Formula & Symmetry & Theory & Result \\
\hline
SnPbSeTe & Pmm2, orthorhombic & LDA & cell volume V (Z = 1) 120.1 Å³; volume per atom 30.03 Å³ \\
TbB₆ & Pm3̄m, cubic & PET-OMat-S (machine-learned potential) & volume of the unit cell (7 atoms) 68.77 Å³ \\
ThCr2Si2-type LaPd₂As₂ & - & PBE & cell volume (10 atoms) 199.9 Å³ \\
Cs₂TlPb₂ & C2/c, monoclinic & PBE & cell volume 2236 Å³; number of formula units Z 8; volume per atom 55.91 Å³ \\